Computed values

According to r²SCAN+rVV10, Pd3AuTe6 [R3] has a volume-normalised absorption cross-section of a small spherical particle in water over 400–700 nm of 20 μm²/μm³ and a volume-normalised absorption cross-section of a small spherical particle in water over 700–1350 nm of 5.0 μm²/μm³.
According to r²SCAN, In$_2$Pt$_3$Sn$_2$ [C2/m, no. 12] has a volume-normalised absorption cross-section of a small spherical particle in water over 400–700 nm of 17 μm²/μm³ and a volume-normalised absorption cross-section of a small spherical particle in water over 700–1350 nm of 5.3 μm²/μm³.
According to r²SCAN, Ga$_3$Rh [P4$_2$/mnm, no. 136] has a volume-normalised absorption cross-section of a small spherical particle in water over 400–700 nm of 9.3 μm²/μm³ and a volume-normalised absorption cross-section of a small spherical particle in water over 700–1350 nm of 4.6 μm²/μm³.
According to r²SCAN, Ce$_2$Si$_7$ [Cmmm, no. 65] has a volume-normalised absorption cross-section of a small spherical particle in water over 400–700 nm of 8.4 μm²/μm³ and a volume-normalised absorption cross-section of a small spherical particle in water over 700–1350 nm of 2.8 μm²/μm³.
At the r²SCAN level, Ca2Cu2Ga3 [C2/m] shows a volume-normalised absorption cross-section of a small spherical particle in water over 400–700 nm of 18 μm²/μm³ and a volume-normalised absorption cross-section of a small spherical particle in water over 700–1350 nm of 5.5 μm²/μm³.
According to r²SCAN, InPd [P2$_1$3, no. 198] has a volume-normalised absorption cross-section of a small spherical particle in water over 400–700 nm of 18 μm²/μm³ and a volume-normalised absorption cross-section of a small spherical particle in water over 700–1350 nm of 5.1 μm²/μm³.
At the r²SCAN level, BaMg10Ag2 [Fmmm] shows a volume-normalised absorption cross-section of a small spherical particle in water over 400–700 nm of 13 μm²/μm³ and a volume-normalised absorption cross-section of a small spherical particle in water over 700–1350 nm of 3.0 μm²/μm³.
According to r²SCAN, GaGeRhRu [F$\bar{4}$3m, no. 216] has a volume-normalised absorption cross-section of a small spherical particle in water over 400–700 nm of 15 μm²/μm³ and a volume-normalised absorption cross-section of a small spherical particle in water over 700–1350 nm of 5.7 μm²/μm³.
At the r²SCAN level, Ca8Ag2Al [C2/m] shows a volume-normalised absorption cross-section of a small spherical particle in water over 400–700 nm of 52 μm²/μm³ and a volume-normalised absorption cross-section of a small spherical particle in water over 700–1350 nm of 5.2 μm²/μm³.
At the r²SCAN level, LaCu2In2 [C2/m] shows a volume-normalised absorption cross-section of a small spherical particle in water over 400–700 nm of 18 μm²/μm³ and a volume-normalised absorption cross-section of a small spherical particle in water over 700–1350 nm of 6.1 μm²/μm³.
According to r²SCAN, CaCuNi [Imma, no. 74] has a volume-normalised absorption cross-section of a small spherical particle in water over 400–700 nm of 22 μm²/μm³ and a volume-normalised absorption cross-section of a small spherical particle in water over 700–1350 nm of 4.5 μm²/μm³.
According to r²SCAN, Hf2Ni4GaAl [P-3m1] has a volume-normalised absorption cross-section of a small spherical particle in water over 400–700 nm of 14 μm²/μm³ and a volume-normalised absorption cross-section of a small spherical particle in water over 700–1350 nm of 7.3 μm²/μm³.
At the r²SCAN level, Au2PtAl [P4mm] shows a volume-normalised absorption cross-section of a small spherical particle in water over 400–700 nm of 24 μm²/μm³ and a volume-normalised absorption cross-section of a small spherical particle in water over 700–1350 nm of 2.9 μm²/μm³.
At the r²SCAN level, PuNi3-type GdFe3 [R-3m] shows a volume-normalised absorption cross-section of a small spherical particle in water over 400–700 nm of 15 μm²/μm³ and a volume-normalised absorption cross-section of a small spherical particle in water over 700–1350 nm of 4.8 μm²/μm³.
At the r²SCAN level, BaGa$_6$Zn [P4/mmm, no. 123] shows a volume-normalised absorption cross-section of a small spherical particle in water over 400–700 nm of 11 μm²/μm³ and a volume-normalised absorption cross-section of a small spherical particle in water over 700–1350 nm of 3.8 μm²/μm³.
At the r²SCAN level, YMg15 [P-6m2] shows a volume-normalised absorption cross-section of a small spherical particle in water over 400–700 nm of 9.3 μm²/μm³ and a volume-normalised absorption cross-section of a small spherical particle in water over 700–1350 nm of 1.7 μm²/μm³.
At the r²SCAN level, EuINiO$_6$ [P312, no. 149] shows a volume-normalised absorption cross-section of a small spherical particle in water over 400–700 nm of 1.8 μm²/μm³ and a volume-normalised absorption cross-section of a small spherical particle in water over 700–1350 nm of 1.6 μm²/μm³.
According to r²SCAN, IrNiScZr [F$\bar{4}$3m, no. 216] has a volume-normalised absorption cross-section of a small spherical particle in water over 400–700 nm of 16 μm²/μm³ and a volume-normalised absorption cross-section of a small spherical particle in water over 700–1350 nm of 6.8 μm²/μm³.
According to r²SCAN+rVV10, RhBi3 [Im-3] has a volume-normalised absorption cross-section of a small spherical particle in water over 400–700 nm of 12 μm²/μm³ and a volume-normalised absorption cross-section of a small spherical particle in water over 700–1350 nm of 2.5 μm²/μm³.
At the r²SCAN level, Ca$_3$CuGa$_3$Sn$_2$ [P$\bar{6}$2m, no. 189] shows a volume-normalised absorption cross-section of a small spherical particle in water over 400–700 nm of 15 μm²/μm³ and a volume-normalised absorption cross-section of a small spherical particle in water over 700–1350 nm of 4.3 μm²/μm³.
At the r²SCAN level, ScMgPt2Ga4 [Amm2] shows a volume-normalised absorption cross-section of a small spherical particle in water over 400–700 nm of 15 μm²/μm³ and a volume-normalised absorption cross-section of a small spherical particle in water over 700–1350 nm of 5.6 μm²/μm³.
According to r²SCAN, Ca$_2$Ni$_3$PtSi$_4$ [P$\bar{4}$m2, no. 115] has a volume-normalised absorption cross-section of a small spherical particle in water over 400–700 nm of 26 μm²/μm³ and a volume-normalised absorption cross-section of a small spherical particle in water over 700–1350 nm of 5.6 μm²/μm³.
According to r²SCAN, ordered BaAg$_3$In$_{0.5}$Al$_{0.5}$ [C2/m, no. 12] has a volume-normalised absorption cross-section of a small spherical particle in water over 400–700 nm of 33 μm²/μm³ and a volume-normalised absorption cross-section of a small spherical particle in water over 700–1350 nm of 5.6 μm²/μm³.
At the r²SCAN level, Al$_8$Au$_4$BaGe [P4mm, no. 99] shows a volume-normalised absorption cross-section of a small spherical particle in water over 400–700 nm of 15 μm²/μm³ and a volume-normalised absorption cross-section of a small spherical particle in water over 700–1350 nm of 7.8 μm²/μm³.